Simulation summary

SrCu2GeSe4 (Ama2); HSE06 hybrid DFT; net magnetic moment: 0.00 μB per atom
CoAg6Al (P4/mmm), on the lattice of CoPt6Al; DFT (PBEsol); net magnetic moment: 0.00 μB per atom
K4ZrTe4 (P42/nmc); r2SCAN+rVV10; net magnetic moment: 0.00 μB per atom
BaLaTiNbO6 (Fdd2); DFT (PBEsol); net magnetic moment: 0.00 μB per atom
InZrSe2S (P-3m1); r2SCAN+D3; net magnetic moment: 0.00 μB per atom
Cr3N (C222_1); r2SCAN meta-GGA; net magnetic moment: 0.00 μB per atom
CoMn2SiO4 (Cm); r2SCAN+U; net magnetic moment: 0.00 μB per atom
Nd2PtPdP2 (P-6m2), on the lattice of La2PtPdP2; HSE12s; net magnetic moment: 1.03 μB per atom